r2SCAN + SOC predicts that electrons in Na2H4Te2O7 in P-1 has a thermopower at 900 K for a doping level of 1e+18 cm⁻³ of -762 uV/K, a thermopower at 900 K for a doping level of 1e+19 cm⁻³ of -564 uV/K, a thermopower at 900 K for a doping level of 1e+20 cm⁻³ of -366 uV/K and a thermopower at 900 K for a doping level of 1e+21 cm⁻³ of -168 uV/K. r2SCAN gives MgIn2Sn in P4/mmm an interband part of Im ε(ω) at a photon energy of 0.5 eV of 97, an interband part of Im ε(ω) at a photon energy of 0.75 eV of 68, an interband part of Im ε(ω) at a photon energy of 1 eV of 85, an interband part of Im ε(ω) at a photon energy of 1.25 eV of 43, an interband part of Im ε(ω) at a photon energy of 1.5 eV of 28 and an interband part of Im ε(ω) at a photon energy of 2 eV of 21. HSE06 gives Pb2Mg2SSe3 in P4mm (under an applied pressure of 3 GPa) a calculated band-gap energy of 1.43 eV. PBEsol predicts that PbZrO3 in R-3c has an orientationally averaged effective hole mass (harmonic average) of 0.689 m₀ and a median of the optical transition energies of 5.924 eV.